DFT results

compound  space group  theory  colour CIELAB (L*)  colour CIELAB (a*)  colour CIELAB (b*)  colour CIELAB (C*)
HfAsS  Immm  r²SCAN  72  -2  1  3
Ta₂VSb  Ama2  r²SCAN  81  -1  4  4
FeNiAl₂  Fm3̄m  r²SCAN  78  3  9  10
Nb₂InB  P6₃/mmc  r²SCAN  73  2  -2  3
BaRhPdSb₂  P4/nmm  r²SCAN  71  6  6  9
YAu2Al  R-3m  r²SCAN  81  5  27  28
CaRhPd2In4  R-3m  r²SCAN  78  2  14  14
LaMg₄Zn₂  Cmmm  r²SCAN  85  -1  2  2
Zr₂TaRu₃  Cmmm  r²SCAN  76  0.00  -1  1
Rh2CuSi  Fm-3m  r²SCAN  79  -1  7  7
TiMo₃B₄  Amm2  r²SCAN  78  0.00  5  5
Ba5In4  C2/m  r²SCAN  75  1  2  2